At the r²SCAN level, CaPdUSe3 [P2_1/m] shows a Pd 4d electron count per atom (filled states) of 9.3, a palladium 4d band centre (filled states only, Fermi level at zero) of -2.61 eV, a U 6d electron count per atom (filled states) of 2.4, a U 5f electron count per atom (filled states) of 3.0, a uranium 5f band centre (filled states only, Fermi level at zero) of -0.85 eV and a Se 4p electron count per atom (filled states) of 4.7. According to r2SCAN+U, Mg4FeO5 [P-1] has a Fe 3d electron count per atom (filled states) of 6.2, an occupied Fe 3d band centre relative to the VBM of -3.52 eV, an O 2p electron count per atom (filled states) of 5.5 and an occupied O 2p band centre relative to the VBM of -4.04 eV. According to r²SCAN, La2CdPtO6 [P21/c] has a La 5d electron count per atom (filled states) of 1.2, an occupied La 5d band centre relative to the VBM of -3.38 eV, a La 4f electron count per atom (filled states) of 0.2, an occupied La 4f band centre relative to the VBM of -2.33 eV, a Cd 4d electron count per atom (filled states) of 9.9 and an occupied Cd 4d band centre relative to the VBM of -7.43 eV. According to r²SCAN, Fe3Co [P2/m] has a Fe 3d electron count per atom (filled states) of 6.8, an iron 3d band centre (filled states only, Fermi level at zero) of -2.50 eV, a Co 3d electron count per atom (filled states) of 7.7 and a cobalt 3d band centre (filled states only, Fermi level at zero) of -2.79 eV. According to r²SCAN, YW2Si2C [P4/mmm] has a C 2p electron count per atom (filled states) of 3.3 and a carbon 2p band centre (filled states only, Fermi level at zero) of -4.89 eV. According to r2SCAN+U, MnInF5 [C2/c] has a Mn 3d electron count per atom (filled states) of 5.1, an occupied Mn 3d band centre relative to the VBM of -1.80 eV, an In 5s electron count per atom (filled states) of 0.4, an occupied In 5s band centre relative to the VBM of -7.01 eV, an In 5p electron count per atom (filled states) of 0.5 and an occupied In 5p band centre relative to the VBM of -5.18 eV. At the r²SCAN level, Sc3Co2In3 [P-62m] shows a Sc 3d electron count per atom (filled states) of 1.9, a scandium 3d band centre (filled states only, Fermi level at zero) of -1.72 eV, a Co 3d electron count per atom (filled states) of 7.9, a cobalt 3d band centre (filled states only, Fermi level at zero) of -1.92 eV, an In 5s electron count per atom (filled states) of 1.2 and an indium 5s band centre (filled states only, Fermi level at zero) of -5.94 eV. According to r²SCAN, In8IrO8 [Fm-3m] has an In 5s electron count per atom (filled states) of 0.8, an indium 5s band centre (filled states only, Fermi level at zero) of -4.65 eV, an In 5p electron count per atom (filled states) of 1.0, an indium 5p band centre (filled states only, Fermi level at zero) of -3.17 eV, an Ir 5d electron count per atom (filled states) of 8.2 and an iridium 5d band centre (filled states only, Fermi level at zero) of -1.30 eV. According to r²SCAN, TlAlO2 [R32] has a Tl 6s electron count per atom (filled states) of 1.7, an occupied Tl 6s band centre relative to the VBM of -3.44 eV, a Tl 6p electron count per atom (filled states) of 0.7, an occupied Tl 6p band centre relative to the VBM of -3.25 eV, an Al 3p electron count per atom (filled states) of 0.7 and an occupied Al 3p band centre relative to the VBM of -4.20 eV. At the r2SCAN+rVV10 level, KCuMnTe3 [P2_1/m] shows a K 3p electron count per atom (filled states) of 6.0, a potassium 3p band centre (filled states only, Fermi level at zero) of -14.53 eV, a Cu 3d electron count per atom (filled states) of 9.8, a copper 3d band centre (filled states only, Fermi level at zero) of -2.61 eV, a Mn 3d electron count per atom (filled states) of 5.5 and a manganese 3d band centre (filled states only, Fermi level at zero) of -3.53 eV. At the r2SCAN+rVV10 level, Tl3ErSb2S6 [C2/m] shows a Sb 5p electron count per atom (filled states) of 2.2, a S 3p electron count per atom (filled states) of 4.6 and an occupied S 3p band centre relative to the VBM of -2.62 eV. According to r²SCAN, Ti2Ni21B6 [Fm-3m] has a Ti 3d electron count per atom (filled states) of 2.8, a titanium 3d band centre (filled states only, Fermi level at zero) of -2.73 eV, a Ni 3d electron count per atom (filled states) of 8.8, a nickel 3d band centre (filled states only, Fermi level at zero) of -2.28 eV, a B 2p electron count per atom (filled states) of 2.8 and a boron 2p band centre (filled states only, Fermi level at zero) of -4.91 eV. At the r²SCAN level, Ag13Al5 [Pm] shows an Ag 4d electron count per atom (filled states) of 9.8, a silver 4d band centre (filled states only, Fermi level at zero) of -5.37 eV, an Al 3p electron count per atom (filled states) of 2.6 and an aluminum 3p band centre (filled states only, Fermi level at zero) of -3.75 eV. At the r²SCAN level, TiTaNbPd [F-43m] shows a Pd 4d electron count per atom (filled states) of 9.1 and a palladium 4d band centre (filled states only, Fermi level at zero) of -4.24 eV. According to r²SCAN, La2Pd4Ge3Bi [P-4m2] has a La 5d electron count per atom (filled states) of 2.0, a lanthanum 5d band centre (filled states only, Fermi level at zero) of -2.38 eV, a La 4f electron count per atom (filled states) of 0.2, a lanthanum 4f band centre (filled states only, Fermi level at zero) of -1.94 eV, a Pd 4d electron count per atom (filled states) of 9.2 and a palladium 4d band centre (filled states only, Fermi level at zero) of -3.45 eV. According to r²SCAN, PtInGa [Pnma] has a Pt 5d electron count per atom (filled states) of 9.0, a platinum 5d band centre (filled states only, Fermi level at zero) of -3.72 eV, an In 5s electron count per atom (filled states) of 1.0, an indium 5s band centre (filled states only, Fermi level at zero) of -6.16 eV, an In 5p electron count per atom (filled states) of 1.9 and an indium 5p band centre (filled states only, Fermi level at zero) of -3.88 eV. At the r²SCAN level, Sc5P4O [I4] shows a Sc 3d electron count per atom (filled states) of 1.8, a scandium 3d band centre (filled states only, Fermi level at zero) of -3.34 eV, a P 3p electron count per atom (filled states) of 4.1, a phosphorus 3p band centre (filled states only, Fermi level at zero) of -3.29 eV, an O 2p electron count per atom (filled states) of 5.0 and an oxygen 2p band centre (filled states only, Fermi level at zero) of -5.23 eV. At the r²SCAN level, BaFe2AsP [I4mm] shows an As 4p electron count per atom (filled states) of 4.4, an arsenic 4p band centre (filled states only, Fermi level at zero) of -3.31 eV, a P 3p electron count per atom (filled states) of 4.3 and a phosphorus 3p band centre (filled states only, Fermi level at zero) of -3.58 eV. According to r2SCAN+rVV10, C22H16N6O10Zn [P-1] has a N 2p electron count per atom (filled states) of 2.9, an occupied N 2p band centre relative to the VBM of -5.01 eV, a H 1s electron count per atom (filled states) of 0.6 and an occupied H 1s band centre relative to the VBM of -5.99 eV. At the r²SCAN level, BaPdPtIn2 [P4/nmm] shows a Ba 5p electron count per atom (filled states) of 5.9, a barium 5p band centre (filled states only, Fermi level at zero) of -13.59 eV, a Pd 4d electron count per atom (filled states) of 9.4, a palladium 4d band centre (filled states only, Fermi level at zero) of -2.87 eV, a Pt 5d electron count per atom (filled states) of 9.2 and a platinum 5d band centre (filled states only, Fermi level at zero) of -2.97 eV. According to r2SCAN+U, LiV2O5 [Pnma] has a V 3d electron count per atom (filled states) of 3.0, an occupied V 3d band centre relative to the VBM of -4.36 eV, an O 2p electron count per atom (filled states) of 4.8 and an occupied O 2p band centre relative to the VBM of -4.06 eV. According to r²SCAN, ScTi2Ta [P4/mmm] has a Sc 3d electron count per atom (filled states) of 1.8, a scandium 3d band centre (filled states only, Fermi level at zero) of -1.02 eV, a Ti 3d electron count per atom (filled states) of 2.9, a titanium 3d band centre (filled states only, Fermi level at zero) of -1.10 eV, a Ta 5d electron count per atom (filled states) of 4.3 and a tantalum 5d band centre (filled states only, Fermi level at zero) of -1.47 eV. According to r²SCAN, CaIrZnSn [C2/m] has a Sn 5p electron count per atom (filled states) of 3.0 and a tin 5p band centre (filled states only, Fermi level at zero) of -3.24 eV. At the r²SCAN level, Sr2ZrIrO6 [P21/c] shows a Zr 4d electron count per atom (filled states) of 1.9, a zirconium 4d band centre (filled states only, Fermi level at zero) of -4.82 eV, an Ir 5d electron count per atom (filled states) of 6.7, an iridium 5d band centre (filled states only, Fermi level at zero) of -3.68 eV, an O 2p electron count per atom (filled states) of 5.1 and an oxygen 2p band centre (filled states only, Fermi level at zero) of -4.08 eV.